Computed values

Formula & Symmetry & Method & Remark & Result \\
\hline
TlPt$_2$Se$_3$ & P-3m1, #164 & HSE06 + SOC & - & thermoelectric power of the undoped crystal parallel to the a axis at 600 K -172 μV/K; thermoelectric power of the undoped crystal parallel to the a axis at 900 K -74 μV/K; Seebeck tensor component S$_{cc}$ at 600 K without doping 217 μV/K; Seebeck tensor component S$_{cc}$ at 900 K without doping 142 μV/K \\
TaCoGe & Pnma, #62 & r²SCAN + SOC & The undoped crystal's own electrons and holes change the coefficient by 10 μV/K or more up to 10²¹ per cm³ at 300 K, up to 10²¹ at 600 K and up to 10²¹ at 900 K, and the second set's often at heavier doping and lower temperature too. Those values, of which some even have their sign reversed, hang on the overlap, and on giving electrons and holes the same relaxation time. HSE06 gives these bands no gap & intrinsic Seebeck coefficient at room temperature 5 μV/K; intrinsic Seebeck coefficient at 600 K -9 μV/K; intrinsic Seebeck coefficient at 900 K -13 μV/K \\